Calculated properties

crystal; symmetry; functional; remark; mixing energy relative to MgZr₃ and MgIn₃ in the I4/mmm structure [meV atom⁻¹]
Mg2ZrIn5; C222; MACE-MPA-0 (machine-learned potential); doubtful: the cell and its end members may not have kept one structure; -60.42